r2SCAN run on AlAuNb5Ni (Fmmm) finished: unit cell volume = 1073 Å³, number of atoms in the cell = 64
r2SCAN run on BiNa3Sb2Sr3 (P-62m) finished: cell volume V = 291.6 Å³, number of formula units Z = 1
PBEsol run on TaNi2Be (P63/mmc) finished: volume of the unit cell (Z = 2) = 94.88 Å³
HSE06 run on ilmenite-type ZnTiO3 (R-3) finished: volume of the conventional unit cell (hexagonal axes) = 310.5 Å³, number of atoms in the cell = 30
r2SCAN run on Ni2CoAlSe4 (P1) finished: unit-cell volume = 166.8 Å³, number of atoms in the cell = 8, volume per atom = 20.85 Å³
HSE06 run on AlMo4W3 (Pmmm) finished: cell volume (8 atoms) = 123.6 Å³
PET-OMAD-S (machine-learned potential) run on cesium-I finished: unit cell volume (2 atoms) = 218.2 Å³
r2SCAN+U run on Li3FeO3 (Pnma) finished: volume of the unit cell (Z = 4) = 277.5 Å³